DFT results

LiRuTeO6 (space group P4_2nm) by r2SCAN => nearest neighbours (Te–O) 1.91 Å, nearest neighbours (Ru–O) 1.92 Å, nearest neighbours (Li–O) 2.03 Å
La2Sc3Sn4 (space group P2_1/c) by r2SCAN => nearest neighbours (Sc–Sn) 2.94 Å, nearest neighbours (La–Sn) 3.18 Å
Ba2MgAg4Zn3 (space group P-4m2) by r2SCAN => nearest neighbours (Ag–Zn) 2.67 Å, nearest neighbours (Mg–Ag) 2.77 Å, nearest neighbours (Ba–Ag) 3.49 Å
Zr5Co3 (space group P6_3/mcm) by r2SCAN => nearest neighbours (Zr–Co) 2.67 Å
TiNbCo (space group Cmcm) by r2SCAN => nearest neighbours (Ti–Co) 2.63 Å, nearest neighbours (Nb–Co) 2.65 Å
La2ZnPdO6 (space group P2_1/c) by r2SCAN => nearest neighbours (Pd–O) 2.01 Å, nearest neighbours (Zn–O) 2.06 Å, nearest neighbours (La–O) 2.40 Å
WPd4Au (space group Pmmm) by r2SCAN => nearest neighbours (Pd–Pd) 2.64 Å, nearest neighbours (W–Pd) 2.65 Å, nearest neighbours (Au–Au) 2.78 Å
Ba2Cu5Al5 (space group Amm2) by r2SCAN => nearest neighbours (Cu–Al) 2.51 Å, nearest neighbours (Ba–Cu) 3.30 Å, nearest neighbours (Ba–Al) 3.32 Å
Ag2ZnI4 (space group I-42m) by r2SCAN+rVV10 => nearest neighbours (Zn–I) 2.62 Å, nearest neighbours (Ag–I) 2.82 Å
Mg2InUS6 (space group R3) by r2SCAN => nearest neighbours (Mg–S) 2.54 Å, nearest neighbours (In–S) 2.58 Å, nearest neighbours (U–S) 2.62 Å
Pt8Cu2Sn (space group C2/m) by r2SCAN => nearest neighbours (Pt–Cu) 2.65 Å, nearest neighbours (Pt–Sn) 2.75 Å
NbIr (space group P2_1/m) by r2SCAN => nearest neighbours (Nb–Ir) 2.62 Å
Tl2Pb2Se3 (space group C2/m) by r2SCAN+rVV10 => nearest neighbours (Pb–Se) 2.79 Å, nearest neighbours (Tl–Se) 3.01 Å
VNi4Ga (space group C2/m) by r2SCAN => nearest neighbours (Ni–Ni) 2.44 Å, nearest neighbours (V–Ni) 2.46 Å, nearest neighbours (Ni–Ga) 2.48 Å
Sc3Hf2 (space group C2/c) by r2SCAN => nearest neighbours (Sc–Hf) 3.11 Å, nearest neighbours (Sc–Sc) 3.13 Å
C20H22N4O6S2 (space group P-1) by r2SCAN+rVV10 => nearest neighbours (H–O) 1.02 Å, nearest neighbours (C–H) 1.08 Å, nearest neighbours (C–O) 1.22 Å, nearest neighbours (N–N) 1.31 Å, nearest neighbours (C–N) 1.34 Å, nearest neighbours (C–C) 1.38 Å
Ni3Ir13 (space group Amm2) by r2SCAN => nearest neighbours (Ni–Ir) 2.63 Å, nearest neighbours (Ir–Ir) 2.64 Å
C17H13Cl2NO4 (space group P-1) by r2SCAN+rVV10 => nearest neighbours (H–O) 1.01 Å, nearest neighbours (C–H) 1.08 Å, nearest neighbours (C–O) 1.22 Å, nearest neighbours (C–N) 1.34 Å, nearest neighbours (C–C) 1.35 Å, nearest neighbours (C–Cl) 1.73 Å
Y4GaAsS2 (space group P2/m) by r2SCAN => nearest neighbours (Y–S) 2.83 Å, nearest neighbours (Y–Ga) 2.84 Å, nearest neighbours (Y–As) 2.85 Å
Mn3Cr2Si3O12 garnet by r2SCAN+U => nearest neighbours (Si–O) 1.64 Å, nearest neighbours (Cr–O) 1.98 Å, nearest neighbours (Mn–O) 2.28 Å
MgFeRh2 (space group Fm-3m) by r2SCAN => nearest neighbours (Fe–Rh) 2.62 Å, nearest neighbours (Mg–Rh) 2.62 Å
PbNpF6 (space group Fm-3m) by r2SCAN+U => nearest neighbours (Np–F) 2.17 Å, nearest neighbours (Pb–F) 2.45 Å
C20H14N2O8 (space group P-1) by r2SCAN+rVV10 => nearest neighbours (H–O) 1.03 Å, nearest neighbours (H–N) 1.06 Å, nearest neighbours (C–H) 1.08 Å, nearest neighbours (C–O) 1.22 Å, nearest neighbours (C–C) 1.35 Å
K3BS3O12 (space group Ibca) by r2SCAN => nearest neighbours (B–O) 1.44 Å, nearest neighbours (S–O) 1.44 Å, nearest neighbours (K–O) 2.71 Å
C6H8Cu2Mo3N6O10 (space group P-1) by r2SCAN+rVV10 => nearest neighbours (C–H) 1.08 Å, nearest neighbours (C–N) 1.32 Å, nearest neighbours (Mo–O) 1.70 Å, nearest neighbours (Cu–N) 1.92 Å, nearest neighbours (Cu–O) 1.92 Å
TiNb4B6 (space group Cmmm) by r2SCAN => nearest neighbours (B–B) 1.74 Å, nearest neighbours (Nb–B) 2.36 Å, nearest neighbours (Ti–B) 2.43 Å
RuSbTe (space group P2_1) by r2SCAN => nearest neighbours (Ru–Sb) 2.58 Å, nearest neighbours (Ru–Te) 2.59 Å
Ta2NbZn (space group P4/mmm) by r2SCAN => nearest neighbours (Ta–Zn) 2.80 Å, nearest neighbours (Ta–Nb) 2.82 Å
Nd2ZrSe5 (space group Pnma) by r2SCAN => nearest neighbours (Zr–Se) 2.67 Å, nearest neighbours (Nd–Se) 3.02 Å
C15H18N2O4S (space group P-1) by r2SCAN+rVV10 => nearest neighbours (H–N) 1.02 Å, nearest neighbours (C–H) 1.08 Å, nearest neighbours (C–O) 1.23 Å, nearest neighbours (C–N) 1.37 Å, nearest neighbours (C–C) 1.38 Å, nearest neighbours (O–S) 1.44 Å
Pd9Cu2In (space group P4/mmm) by r2SCAN => nearest neighbours (Pd–Cu) 2.70 Å, nearest neighbours (Pd–Pd) 2.70 Å, nearest neighbours (Pd–In) 2.77 Å
CrPaSi2O8 (space group I-4m2) by r2SCAN+U => nearest neighbours (Si–O) 1.61 Å, nearest neighbours (Cr–O) 2.11 Å, nearest neighbours (Pa–O) 2.17 Å